formula & space group & system & functional & remark & result & experiment \\
\hline
trigonal tellurium(10$\bar{1}$0) covered by cubic lanthanum nitride (100) & - & - & r2SCAN+rVV10 & - & work of separation 0.91 J/m2; shortest interatomic distance across the interface 2.14 Å; dipole potential step across the interface -2.22 eV & - \\
CoCu & R$\bar{3}$m & - & r²SCAN & - & real part of the dielectric function at 633 nm -13; optical dielectric constant (imaginary part, 633 nm) 19 & - \\
Cu3NbTe3Se & R3m & - & r2SCAN and r2SCAN+rVV10 & - & n (E ⊥ c) 3.012; refractive index n$_{c}$ (E ∥ c) 2.908 & - \\
Pb4CdS5 & I4/m & (001) surface, 8.8 Å film & MS-PBEl & - & E$_{vac}$ − E$_{CBM}$ 3.14 eV & - \\
4H-germanium & - & [11$\bar{2}$0], [1$\bar{1}$00] shear strain component = +1.5% & Tersoff (force field) & - & strain energy E$_{s}$ 0.930 meV atom⁻¹; σ$_{shear}$ 0.881 GPa & - \\
CoGeNa$_{2}$O$_{4}$ & Pc & - & r2SCAN+U & - & Co local moment 2.50 μB & CoGeNa2O4 (phase not stated): ordered moment = 3 μB (for Co, 1.2 K) \\
As$_{4}$BeGe$_{2}$Zn & I$\bar{4}$ & electron carriers & HSE06 + SOC & - & (S²σ/τ)_max at T = 300 K 16 ×10¹⁰ W/(m K² s); (S²σ/τ)_max at T = 600 K 55 ×10¹⁰ W/(m K² s); (S²σ/τ)_max at T = 900 K 100 ×10¹⁰ W/(m K² s) & - \\
BaIn$_{7}$Mg$_{5}$ & Imm2 & - & r²SCAN & - & unscreened free-electron (Drude) plasma energy 4.92 eV; lowest unscreened intraband plasma energy over electric-field directions 4.69 eV; energy of the lowest plasmon mode 10.93 eV; Q$_{LSP}$ (−ε′/ε″) at 633 nm 0.65; fraction of incident sunlight absorbed by an opaque specimen 23 %; visible light transmittance of a 10 nm film 14 % & - \\
WSeS & P-3m1 & at 600 K & r2SCAN+rVV10 & - & 50% thermal conductivity accumulation frequency 77 cm⁻¹; 90% thermal conductivity accumulation frequency 119 cm⁻¹ & - \\
Cd2Pb2S3Se & Pmm2 & - & GGA-PBEsol & - & calculated minimum direct band gap 0.978 eV & - \\
lanthanum calcium borate & C2 & - & r²SCAN & - & elastic constant C$_{46}$ 3.3 GPa & - \\
wurtzite beryllium selenide & - & F$_{Se}$, Δμ at the growth limit of lowest defect ΔH$_{f}$ & r2SCAN with HSE06 band edges & - & formation energy at the VBM for charge state +1 0.44 eV; formation energy at the VBM for charge state 0 3.18 eV; formation energy at the VBM for charge state -1 6.00 eV & - \\
AsBePSi & Cc & - & r²SCAN & - & hull distance 4 meV atom⁻¹; E$_{coh}$ per atom 4.05 eV atom⁻¹; theoretical density 3.34 g/cc & - \\
Co$_{6}$CrSn & P4/mmm & - & BLYP+SOC & - & density of states within about 0.2 eV of the Fermi energy 1.079 states/eV per atom; highest spin magnetic moment among all atomic sites 0.001 μB & - \\
Cl$_{6}$NaScV & P$\bar{3}$1c & - & r2SCAN+U & - & magnitude of the Sc quadrupole coupling constant 0.944 MHz; highest nuclear quadrupole resonance frequency of scandium 0.202 MHz; vanadium electric field gradient (V$_{zz}$) -0.052 ×10²¹ V/m²; η$_{Q}$(V) 0.00; magnitude of the V quadrupole coupling constant 0.065 MHz; highest nuclear quadrupole resonance frequency of vanadium 0.014 MHz & - \\
Al$_{2}$O$_{7}$Sb$_{2}$Sr & R32 & - & r²SCAN & - & ε$_{∞}$ 3.30; ionic dielectric constant ε$_{ion}$ 4.55; n 1.82; double refraction 0.134; reflectance in the transparent region below the gap 0.084; electronic polarisability 20.1 Å³ per formula unit & - \\
monoclinic bismuth disulfide (10$\bar{1}$) grown on tetragonal barium titanate (100) & - & - & r2SCAN+rVV10 with HSE06 band edges & - & valence band offset of the film with respect to the substrate 2.13 eV; conduction band offset of the film with respect to the substrate 0.276 eV & - \\
Pt8As & I4/mmm & - & r²SCAN & - & first-neighbor distance r(Pt–As) 2.78 Å; Pt–Pt nearest-neighbor distance 2.78 Å & - \\
In$_{2}$S$_{2}$SeSi & P$\bar{1}$ & - & r2SCAN+rVV10 & - & in-plane electron mass 0.41 m0; electron effective mass m$_{n}$* (density of states) 1.2 m0; effective density of states in the conduction band at 300 K 3.2e+19 per cm³; ΔE to next CB 0.52 eV; effective mass of a hole (m*$_{h}$) 0.86 m0; hole eff. mass (in-plane) 0.88 m0 & - \\
CsNaLiTaS4 & I-4 & - & DFT-LDA & - & cell volume per atom 25.7 Å^3/atom & - \\
AlAuTe$_{2}$ & Ibam & - & r2SCAN+rVV10 & - & elastic constant C$_{11}$ 64.3 GPa; elastic constant C$_{12}$ 19.7 GPa; elastic constant C$_{13}$ 17.6 GPa; elastic constant C$_{22}$ 21.3 GPa; elastic constant C$_{23}$ 13.7 GPa; elastic constant C$_{33}$ 55.6 GPa & - \\
AgZnPO4 & P21/c & interstitial O & r2SCAN with HSE06 band edges & - & PL band width W(300 K) for hole capture by the -1 state 0.51 eV & - \\
C$_{12}$H$_{12}$Br$_{3}$N$_{2}$Sb & P$\bar{1}$ & - & r2SCAN+rVV10 & - & shear modulus 6.1 GPa; modulus of elasticity 16.1 GPa; Poisson's ratio 0.33; theoretical density 2.40 g/cc; incompressibility K 11.0 GPa; elastic anisotropy index Aᵁ 13 & - \\
monoclinic zinc metasilicate pyroxene & - & Li$_{Zn}$, Wyckoff position 4e at (0, 0.77, 0.25) & r2SCAN with HSE06 band edges & further charges may be stable & no. of unpaired electrons for defect charge 0 1; no. of unpaired electrons for defect charge -1 0.00 & - \\
Al$_{6}$Fe & Cmcm & - & r²SCAN & - & plasma frequency 3.3 eV; rms Fermi velocity 0.41 ×10⁶ m/s; total DOS at the Fermi level (both spins) 0.35 per eV per atom; λ$_{ep}$ 0.45; transport electron-phonon coupling constant 0.45; phonon energy at 50% of the integrated transport EPC strength λ$_{tr}$ 26 meV & - \\
NO$_{5}$P & P6$_{3}$/m & - & r2SCAN+rVV10 & - & theoretical density 2.22 g/cc; E$_{compound}$ − E$_{competing}$ phases 265 meV atom⁻¹; E$_{coh}$ per atom 4.15 eV atom⁻¹ & - \\
Cu$_{4}$Ga$_{2}$Zr$_{3}$ & C2/m & - & r²SCAN & - & resistivity–mean free path product along the worst axis 23.9 ×10⁻¹⁶ Ω m² & - \\
Al$_{25.2}$La$_{14.8}$O$_{60}$ glass & - & - & r2SCAN+rVV10 & a learned potential made the glass & density (d) 4.615 g/cc; modulus of elasticity 104.106 GPa; avg. CN of cations 5.379; avg. bond length 2.152 Å; formation energy -3.457 eV atom⁻¹ & - \\
Cd4STe3 & P3m1 & - & r²SCAN & - & lowest Γ-point phonon frequency excluding acoustic modes (imaginary reported as negative) 23.84 cm⁻¹; Tr(κ$_{L}$)/3 at 300 K 3.389 W/m-K; phonon thermal conductivity perpendicular to the c-axis at 300 K 3.503 W/m-K; lattice thermal conductivity parallel to c (300 K) 3.161 W/m-K; isotopically pure lattice thermal conductivity κ$_{pure}$ at 300 K, averaged over x, y and z 3.427 W/m-K & - \\
Al$_{2}$MoZn & I$\bar{4}$m2 & - & r²SCAN & - & first-neighbor distance r(Mo–Al) 2.61 Å; first-neighbor distance r(Zn–Al) 2.61 Å & - \\
Cl$_{6}$LiRbSb & P312 & - & r2SCAN+rVV10 & - & rubidium electric field gradient (V$_{zz}$) -2.91 ×10²¹ V/m²; η$_{Q}$(Rb) 0.00; magnitude of the Rb quadrupole coupling constant 9.40 MHz; highest nuclear quadrupole resonance frequency of rubidium 4.70 MHz; lithium electric field gradient (V$_{zz}$) 0.00 ×10²¹ V/m²; antimony electric field gradient (V$_{zz}$) -0.37 ×10²¹ V/m² & - \\
LaAl0.25Y0.75O3/BaSnO3 on LaAl0.25Y0.75O3(001) & - & - & a dielectric-dependent hybrid + SOC & - & valence band offset of the first layer with respect to the second layer 0.434 eV; calculated band gap of the first layer 6.581 eV; calculated band gap of the second layer 3.034 eV & - \\